DFT results

| Compound | Symmetry | Method | Remark | Result |
|---|---|---|---|---|
| Sr2ScWO6 | P-1 | r2SCAN+U | - | cell volume V (Z = 1) 129.8 Å³ |
| Ba₂SrTeO₆ | R-3, #148 | HSEsol | - | unit-cell volume (hexagonal axes) 461.7 Å³; number of formula units Z 3 |
| VRuAuZn | F-43m, #216 | DFT-PBEsol | - | unit-cell volume (Z = 4) 226.8 Å³; volume per atom 14.17 Å³ |
| BePb₃S₃Se | R3m, #160 | PET-OMAD-S (machine-learned potential) | - | unit cell volume (hexagonal axes) 658.7 Å³; number of formula units Z 3; volume per atom 27.45 Å³ |
| rutile SnO₂ | - | rigid-ion Morse (force field) | - | unit cell volume (6 atoms) 71.80 Å³; volume per atom 11.97 Å³ |
| ThRhAs | P-42m, #111 | SevenNet-l3i5 (machine-learned potential) | - | cell volume V (12 atoms) 281.2 Å³ |
| Pt2CuB | P-3m1 | hybrid DFT (HSE06) | - | unit cell volume 52.62 Å³; number of atoms in the cell 4 |
| PdSe₂ | Pa-3, #205 | PET-OMat-S (machine-learned potential) | - | cell volume (Z = 4) 247.8 Å³; volume per atom 20.65 Å³ |
| Li₆LaYBi₄ | P2/m, #10 | SevenNet-0+D3(BJ) (machine-learned potential) | - | unit cell volume (12 atoms) 270.1 Å³ |
| TiPt3Cu2 | P2/m | DFT (r2SCAN) | - | unit-cell volume (6 atoms) 83.81 Å³; volume per atom 13.97 Å³ |
| Fe₅V(PO₄)₆ | R3, #146 | r2SCAN+U | - | conventional cell volume (hexagonal axes) 1291 Å³; number of atoms in the cell 108 |
| Nb₂CSi | R-3m, #166 | DFT-PBE | - | volume of the conventional unit cell (hexagonal axes) 171.1 Å³; number of formula units Z 3 |
| AlP | R-3m, #166 | DFT (r2SCAN) | - | cell volume V (hexagonal axes) 90.14 Å³; number of atoms in the cell 6; volume per atom 15.02 Å³ |
| Al₂GeSiO₇ | Cm, #8 | DFT-PBEsol | - | volume of the conventional unit cell (Z = 2) 231.0 Å³ |
| Sr₃IrIn | Pmmn, #59 | DFT (r2SCAN) | - | conventional cell volume 357.2 Å³; number of atoms in the cell 10 |
| Cr₂Bi | I4/mmm, #139 | DFT (r2SCAN) | doubtful | cell volume V 102.2 Å³; number of atoms in the cell 6 |